compound  space group  functional  unit cell volume [Å³]  number of formula units Z
monoclinic SnGeSb₂Te₃Se₂  Cm, No. 8  MACE-MPA-0 (machine-learned potential)  572.0  2